First-principles data

AgGa4Zn7 (P-3m1) | r²SCAN | shear modulus 20.3 GPa | Young's modulus 56.1 GPa | Poisson ratio 0.38 | density 7.44 g/cm³ | hydrostatic bulk modulus 77.1 GPa | universal anisotropy index 3.9
TiV8 (I4/mmm) | r²SCAN | colour CIELAB (L*) 81 | colour CIELAB (a*) -1 | colour CIELAB (b*) 1 | colour CIELAB (C*) 1
Ba3F3Se (R-3) | r2SCAN+rVV10 | hole mass (in the ab plane) 3.7 m_e | hole mass (along c) 3.6 m_e
Ca2Cl6Pb (P-31m), (0001)-plane biaxial strain: -1.5% | vdW-DF-cx | volume 28.4 Å³/atom